TiN was studied in MEAM (force field), where its volume of the unit cell (8 atoms) equals 76.87 Å³ and its volume per atom equals 9.609 Å³.

Within rVV10, Sr2GaAl (space group R3m) is found to have a volume of the unit cell (hexagonal axes) of 420.4 Å³ and a number of atoms in the cell of 12.

Cd3SSe2 (space group Cc) was studied in Stillinger-Weber (force field), where its volume of the unit cell equals 640.9 Å³ and its number of atoms in the cell equals 24.

Within AM05, Cd4SrO5 (space group I4/m) is found to have a volume of the unit cell of 276.2 Å³ and a number of formula units Z of 2.

Within vdW-DF2, monoclinic ScInAlN₃ (space group C2/m) is found to have a volume of the unit cell of 283.0 Å³ and a number of formula units Z of 4.

rhombohedral Al₂SnI₆ (space group R3) was studied in HSE06+D3, where its volume of the unit cell (hexagonal axes) equals 1169 Å³ and its number of formula units Z equals 3.

Within PBEsol, LiCuIn2Se4 (space group I-4) is found to have a volume of the unit cell of 398.4 Å³ and a number of formula units Z of 2.

Within PBE, tetragonal Mg₂SnTe₄ (space group I4̄) is found to have a volume of the unit cell of 505.1 Å³, a number of atoms in the cell of 14 and a volume per atom of 36.08 Å³.

tetragonal TcAl (space group P4/nmm) was studied in r2SCAN, where its volume of the unit cell (4 atoms) equals 55.92 Å³.

Within PET-MAD-S 1.6 (machine-learned potential), LiCu2Sn (space group P63/mmc) is found to have a volume of the unit cell of 119.8 Å³ and a number of atoms in the cell of 8.

Within LDA, tetragonal AuInSe₂ (space group I4/mcm) is found to have a volume of the unit cell (Z = 4) of 339.3 Å³.

trigonal CrMoN₂ (space group P3̄m1) was studied in r2SCAN, where its volume of the unit cell equals 36.31 Å³ and its number of atoms in the cell equals 4.

Cs4TlI4Cl (space group I4) was studied in PBEsol, where its volume of the unit cell (20 atoms) equals 1012 Å³ and its volume per atom equals 50.59 Å³.

orthorhombic BaTa₂O₆ (space group Pmma) was studied in r2SCAN, where its volume of the unit cell equals 254.2 Å³, its number of formula units Z equals 2 and its volume per atom equals 14.12 Å³.

Within rigid-ion Morse (force field), ZnSiO₃ ilmenite is found to have a volume of the unit cell (hexagonal axes, 30 atoms) of 272.1 Å³ and a volume per atom of 9.069 Å³.

Within PBEsol, SnPtS4 (space group P2/c) is found to have a volume of the unit cell (24 atoms) of 522.7 Å³ and a volume per atom of 21.78 Å³.

Within SevenNet-l3i5 (machine-learned potential), rhombohedral Pb₄GeS₄Se (space group R3m) is found to have a volume of the unit cell (hexagonal axes, 30 atoms) of 788.8 Å³ and a volume per atom of 26.29 Å³.

RuNi3Si2 (space group P-6m2) was studied in PBEsol, where its volume of the unit cell (Z = 1) equals 68.49 Å³.

hexagonal Eu₂PdSi₃ (space group P6/mmm) was studied in r2SCAN, where its volume of the unit cell (Z = 2) equals 256.6 Å³ and its volume per atom equals 21.38 Å³.

Within PBE, wurtzite MgTe (space group P6₃mc) is found to have a volume of the unit cell (Z = 2) of 138.5 Å³ and a volume per atom of 34.63 Å³.

Within PBE, trigonal NbTiAl₁₀ (space group P312) is found to have a volume of the unit cell of 196.1 Å³ and a number of atoms in the cell of 12.

Cs2Na (space group P63/mmc) was studied in r2SCAN+rVV10, where its volume of the unit cell equals 540.7 Å³ and its number of formula units Z equals 2.

monoclinic CuAl₂O₄ (space group C2/m) was studied in r2SCAN+U+rVV10, where its volume of the unit cell (14 atoms) equals 152.3 Å³.

rhombohedral KAg₂SbBr₆ (space group R3) was studied in r2SCAN+rVV10, where its volume of the unit cell (hexagonal axes) equals 925.8 Å³, its number of formula units Z equals 3 and its volume per atom equals 30.86 Å³.